Calculated properties

Formula  Symmetry  Functional  n-type doping limit below the CBM [eV]  Lowest Fermi level attainable by p-type doping, referenced to the VBM [eV]
MgGa2GeN4  I-42m, No. 121  the study of doping limits (r2SCAN+rVV10, against HSE06's band edges)  0.66  1.71
HgCd7Te8  F-43m  the study of doping limits (r2SCAN+rVV10, against HSE06's band edges)  -0.106  -0.08